Q: What does r2SCAN+rVV10, harmonic, at constant volume give for YCu2Te3 (C2/m) (element: Cu)?
A: The lattice specific heat at 298 K in the harmonic approximation (r2SCAN) is 145.2 J/(mol K).

Q: What does r2SCAN, harmonic, at constant volume give for Ruddlesden–Popper O<sub>7</sub>Sr<sub>3</sub>Ti<sub>2</sub> (I4/mmm)?
A: The lattice specific heat at 298 K in the harmonic approximation (r2SCAN) is 244 J/(mol K).

Task: estimate the r2SCAN+rVV10, harmonic, at constant volume result for F<sub>16</sub>Ge<sub>2</sub>HfMoO<sub>2</sub>Te<sub>3</sub> (C2).
Answer: lattice specific heat at 298 K in the harmonic approximation (r2SCAN) 510 J/(mol K)

Task: estimate the r2SCAN, harmonic, at constant volume result for NaZnSb (sodium zinc antimonide) (Pbca).
Answer: lattice specific heat at 298 K in the harmonic approximation (r2SCAN) 72.3 J/(mol K)

Q: What does r2SCAN, harmonic, at constant volume give for ZrTi<sub>2</sub>Ge (zirconium titanium germanide) (Cmcm)?
A: The lattice specific heat at 298 K in the harmonic approximation (r2SCAN) is 92.8 J/(mol K).

Q: What does r2SCAN, harmonic, at constant volume give for intermetallic PtGa (Pnma)?
A: The lattice specific heat at 298 K in the harmonic approximation (r2SCAN) is 47.8 J/(mol K).

Task: estimate the r2SCAN, harmonic, at constant volume result for Zr<sub>3</sub>B<sub>4</sub> (zirconium boride) (Immm).
Answer: lattice specific heat at 298 K in the harmonic approximation (r2SCAN) 126.7 J/(mol K)

Q: What does r2SCAN, harmonic, at constant volume give for CaGa<sub>2</sub>O<sub>7</sub>Sb<sub>2</sub> (R32)?
A: The lattice specific heat at 298 K in the harmonic approximation (r2SCAN) is 233 J/(mol K).

Task: estimate the r2SCAN, harmonic, at constant volume result for Zn<sub>16</sub>Zr<sub>15</sub>TiN<sub>32</sub> (zinc zirconium titanium nitride) (Pm).
Answer: lattice specific heat at 298 K in the harmonic approximation (r2SCAN) 1222 J/(mol K)

Task: estimate the r2SCAN+rVV10, harmonic, at constant volume result for Na2Sn4O9 (P-3c1) (element: Na).
Answer: lattice specific heat at 298 K in the harmonic approximation (r2SCAN) 286 J/(mol K)

Task: estimate the r2SCAN, harmonic, at constant volume result for La3SbI3 (I4132).
Answer: lattice specific heat at 298 K in the harmonic approximation (r2SCAN) 171.5 J/(mol K)

Q: What does r2SCAN+rVV10, harmonic, at constant volume give for intermetallic BaPd<sub>2</sub>In<sub>2</sub> (P2<sub>1</sub>/m)?
A: The lattice specific heat at 298 K in the harmonic approximation (r2SCAN) is 122.0 J/(mol K).

Q: What does r2SCAN, harmonic, at constant volume give for Zn<sub>3</sub>InGaO<sub>6</sub> (zinc indium gallium oxide) (R3m)?
A: The lattice specific heat at 298 K in the harmonic approximation (r2SCAN) is 216 J/(mol K).

Q: What does r2SCAN, harmonic, at constant volume give for Al<sub>2</sub>CaLi<sub>2</sub>MgN<sub>4</sub> (Pc)?
A: The lattice specific heat at 298 K in the harmonic approximation (r2SCAN) is 176 J/(mol K).

Q: What does r2SCAN+rVV10, harmonic, at constant volume give for AgCd2GaSe4 (Cm) (element: Ag)?
A: The lattice specific heat at 298 K in the harmonic approximation (r2SCAN) is 191.2 J/(mol K).

Task: estimate the r2SCAN, harmonic, at constant volume result for La<sub>2</sub>GdO<sub>3</sub> (lanthanum gadolinium oxide) (Immm).
Answer: lattice specific heat at 298 K in the harmonic approximation (r2SCAN) 135.0 J/(mol K)

Q: What does r2SCAN, harmonic, at constant volume give for intermetallic V<sub>3</sub>Cr<sub>2</sub> (I4/mmm)?
A: The lattice specific heat at 298 K in the harmonic approximation (r2SCAN) is 113.0 J/(mol K).

Q: What does r2SCAN, harmonic, at constant volume give for Lu<sub>3</sub>ScO<sub>6</sub> (lutetium scandium oxide) (R-3)?
A: The lattice specific heat at 298 K in the harmonic approximation (r2SCAN) is 198 J/(mol K).

Q: What does r2SCAN+rVV10, harmonic, at constant volume give for P<sub>4</sub>Sn<sub>2</sub>TeZn<sub>3</sub> (I-4m2)?
A: The lattice specific heat at 298 K in the harmonic approximation (r2SCAN) is 226 J/(mol K).

Q: What does r2SCAN, harmonic, at constant volume give for MnCoP<sub>2</sub> (manganese cobalt phosphide) (Pmc2<sub>1</sub>)?
A: The lattice specific heat at 298 K in the harmonic approximation (r2SCAN) is 85.2 J/(mol K).

Task: estimate the r2SCAN, harmonic, at constant volume result for Mn3N (P6322).
Answer: lattice specific heat at 298 K in the harmonic approximation (r2SCAN) 86.0 J/(mol K)

Task: estimate the r2SCAN+rVV10, harmonic, at constant volume result for Mg3HgTe4 (P-43m).
Answer: lattice specific heat at 298 K in the harmonic approximation (r2SCAN) 189.6 J/(mol K)

Q: What does r2SCAN, harmonic, at constant volume give for LiSc<sub>2</sub>O<sub>3</sub> (lithium scandium oxide) (Cmcm)?
A: The lattice specific heat at 298 K in the harmonic approximation (r2SCAN) is 117.0 J/(mol K).

Task: estimate the r2SCAN, harmonic, at constant volume result for corundum-type Mg<sub>4</sub>O<sub>9</sub>Ta<sub>2</sub> (P-3c1) (element: Mg).
Answer: lattice specific heat at 298 K in the harmonic approximation (r2SCAN) 276 J/(mol K)